{"formula": "In2O(PO4)", "sg": "P-1", "case": "C on O's site, site 2i at 0.21 0.18 0.71, in the growth that favours it most", "xc": "r²SCAN with HSE06 band edges", "defect formation energy of the -1 charge state for E_F at the valence band edge [eV]": 5.81, "defect formation energy of the -2 charge state for E_F at the valence band edge [eV]": 8.15}
{"formula": "MgCd3Te4", "sg": "Amm2", "case": "magnesium-site lithium (Li_Mg), in the growth that favours it most", "xc": "r²SCAN+rVV10 with HSE06 band edges", "defect formation energy of the +1 charge state for E_F at the valence band edge [eV]": 1.31, "defect formation energy of the 0 charge state for E_F at the valence band edge [eV]": 1.09, "defect formation energy of the -1 charge state for E_F at the valence band edge [eV]": 1.16}
{"formula": "Cu2HgSiSe2S2", "sg": "Fmm2", "case": "vacant silicon site (Va_Si), in the growth that favours it most", "xc": "r²SCAN with HSE06 band edges", "defect formation energy of the -2 charge state for E_F at the valence band edge [eV]": 5.21, "defect formation energy of the -4 charge state for E_F at the valence band edge [eV]": 7.70}
{"formula": "Ca3In2Si3O12", "sg": "Ia-3d", "case": "vacant silicon site (Va_Si), in the growth that favours it most", "xc": "r²SCAN with HSE06 band edges", "remark": "further charges may be stable", "defect formation energy of the +3 charge state for E_F at the valence band edge [eV]": 1.78, "defect formation energy of the +2 charge state for E_F at the valence band edge [eV]": 2.31, "defect formation energy of the +1 charge state for E_F at the valence band edge [eV]": 4.00, "defect formation energy of the 0 charge state for E_F at the valence band edge [eV]": 6.31, "defect formation energy of the -1 charge state for E_F at the valence band edge [eV]": 9.32}
{"formula": "Y2O2Te", "sg": "I4/mmm", "case": "yttrium-site zirconium (Zr_Y), in the growth that favours it most", "xc": "r²SCAN with HSE06 band edges", "remark": "further charges may be stable", "defect formation energy of the +1 charge state for E_F at the valence band edge [eV]": -1.11, "defect formation energy of the 0 charge state for E_F at the valence band edge [eV]": 0.26, "defect formation energy of the -1 charge state for E_F at the valence band edge [eV]": 2.32}
{"formula": "wurtzite AlN", "case": "interstitial nitrogen (N_i), in the growth that favours it most", "xc": "r²SCAN with HSE06 band edges", "defect formation energy of the +3 charge state for E_F at the valence band edge [eV]": 2.97, "defect formation energy of the +2 charge state for E_F at the valence band edge [eV]": 3.02, "defect formation energy of the +1 charge state for E_F at the valence band edge [eV]": 3.56, "defect formation energy of the 0 charge state for E_F at the valence band edge [eV]": 5.91, "defect formation energy of the -1 charge state for E_F at the valence band edge [eV]": 8.72, "defect formation energy of the -2 charge state for E_F at the valence band edge [eV]": 14.79}
{"formula": "MgSnO3", "sg": "R3c", "case": "vacant oxygen site (Va_O), in the growth that favours it most", "xc": "r²SCAN with HSE06 band edges", "remark": "further charges may be stable", "defect formation energy of the +2 charge state for E_F at the valence band edge [eV]": -3.52, "defect formation energy of the +1 charge state for E_F at the valence band edge [eV]": -0.93, "defect formation energy of the 0 charge state for E_F at the valence band edge [eV]": 1.93}
{"formula": "bodieite (Bi2(SO4)(TeO3)2)", "case": "oxygen-site carbon (C_O), site 8f at 0.2 0.39 0.01, in the growth that favours it most", "xc": "r²SCAN with HSE06 band edges", "remark": "further charges may be stable", "defect formation energy of the -2 charge state for E_F at the valence band edge [eV]": 10.98}
{"formula": "stannite Cu2ZnSiTe4", "sg": "I-42m", "case": "Cu vacancy, in the growth that favours it most", "xc": "r²SCAN+rVV10 with HSE06 band edges", "defect formation energy of the 0 charge state for E_F at the valence band edge [eV]": 0.41, "defect formation energy of the -1 charge state for E_F at the valence band edge [eV]": 0.45}
{"formula": "YScO2Se", "sg": "P21/m", "case": "selenium-site nitrogen (N_Se), in the growth that favours it most", "xc": "r²SCAN with HSE06 band edges", "remark": "further charges may be stable", "defect formation energy of the +3 charge state for E_F at the valence band edge [eV]": 3.63, "defect formation energy of the +2 charge state for E_F at the valence band edge [eV]": 2.96, "defect formation energy of the +1 charge state for E_F at the valence band edge [eV]": 3.24, "defect formation energy of the 0 charge state for E_F at the valence band edge [eV]": 4.17, "defect formation energy of the -1 charge state for E_F at the valence band edge [eV]": 5.08}
{"formula": "AgMoO2(PO4)", "sg": "P21/c", "case": "oxygen-site fluorine (F_O), site 4e at 0.04 0.16 0.76, in the growth that favours it most", "xc": "r²SCAN with HSE06 band edges", "defect formation energy of the +1 charge state for E_F at the valence band edge [eV]": -1.80, "defect formation energy of the 0 charge state for E_F at the valence band edge [eV]": 0.23, "defect formation energy of the -1 charge state for E_F at the valence band edge [eV]": 4.48}
{"formula": "Cd4SeS3", "sg": "R3m", "case": "interstitial selenium (Se_i), in the growth that favours it most", "xc": "r²SCAN+rVV10 with HSE06 band edges", "remark": "further charges may be stable", "defect formation energy of the +2 charge state for E_F at the valence band edge [eV]": 1.32, "defect formation energy of the 0 charge state for E_F at the valence band edge [eV]": 1.71, "defect formation energy of the -1 charge state for E_F at the valence band edge [eV]": 4.36}
{"formula": "SrZnAsF", "sg": "P4/nmm", "case": "strontium-site lanthanum (La_Sr), in the growth that favours it most", "xc": "r²SCAN with HSE06 band edges", "remark": "further charges may be stable", "defect formation energy of the +1 charge state for E_F at the valence band edge [eV]": -0.69, "defect formation energy of the 0 charge state for E_F at the valence band edge [eV]": 0.80}
{"formula": "2H-WS2", "sg": "P63/mmc", "case": "H on S's site, in the growth that favours it most", "xc": "r²SCAN+rVV10 with HSE06 band edges", "defect formation energy of the +1 charge state for E_F at the valence band edge [eV]": 2.04, "defect formation energy of the 0 charge state for E_F at the valence band edge [eV]": 2.38, "defect formation energy of the -1 charge state for E_F at the valence band edge [eV]": 3.40, "defect formation energy of the -2 charge state for E_F at the valence band edge [eV]": 5.17, "defect formation energy of the -3 charge state for E_F at the valence band edge [eV]": 7.53}
{"formula": "Li2Ti6O13", "sg": "C2/m", "case": "Li on Ti's site, site 4i at 0.23 0 0.77, in the growth that favours it most", "xc": "r²SCAN with HSE06 band edges", "defect formation energy of the +2 charge state for E_F at the valence band edge [eV]": 1.69, "defect formation energy of the 0 charge state for E_F at the valence band edge [eV]": 3.64, "defect formation energy of the -2 charge state for E_F at the valence band edge [eV]": 7.50, "defect formation energy of the -3 charge state for E_F at the valence band edge [eV]": 9.03}
{"formula": "GeTa2O6", "sg": "Cc", "case": "oxygen-site chlorine (Cl_O), site 4a at 0.42 0.42 0.08, in the growth that favours it most", "xc": "r²SCAN with HSE06 band edges", "defect formation energy of the 0 charge state for E_F at the valence band edge [eV]": 2.71, "defect formation energy of the -1 charge state for E_F at the valence band edge [eV]": 5.53}